Calculated properties

CrB-type strontium monogermanide in Cmcm, (001) slab, terminated by half a layer of SrGe, with SrGe beneath; r2SCAN; work function 2.87 eV
IrErGe$_2$ in Immm, (105) slab; r2SCAN; work function 4.27 eV
TaNbW in Fmm2, (010) surface; r2SCAN; work function 4.79 eV
C15b Laves phase Ni$_4$MgCa, (111) slab, Ca-terminated, with 3 Ni beneath; r2SCAN; work function 2.18 eV
Bi$_6$LaCa in P4/mmm, (100) slab, terminated by half a layer of Bi, with CaLaBi$_2$ beneath; r²SCAN+rVV10; work function 4.06 eV
Ni$_4$Hf$_3$Si$_4$ in Immm, (510) slab, NSP calculation; r2SCAN; work function 4.27 eV
RhFe$_3$ in P4/mmm, (103) slab; r2SCAN; work function 4.38 eV
ordered HfGa$_{0.5}$Al$_{0.5}$ in P2$_1$/c, (001) slab; r2SCAN; work function 3.34 eV
W$_2$NaKO$_6$ in P4/mmm, (101) slab; r2SCAN; work function 3.08 eV
Mn2Fe3Al4 in I4/mmm, (109) surface; r2SCAN; work function 4.58 eV
Ir$_2$Ho$_2$Si in Immm, (112) slab; r2SCAN; work function 3.65 eV
Th$_2$C in R$\bar{3}$m, (10$\bar{1}$4) slab; r2SCAN; work function 2.96 eV
LiBaN in P42/mmc, (110) surface; r2SCAN; work function 1.53 eV
Zn$_3$Ir$_2$Nb$_2$Mg in I$\bar{4}$2d, (001) slab; r2SCAN; work function 3.85 eV
(103)-oriented SmNi2P2 surface in No. 139, NSP calculation; r2SCAN; work function 3.80 eV
Ag$_2$Ca in Imma, (001) slab, terminated by 2 Ag, with Ca beneath; r2SCAN; work function 3.87 eV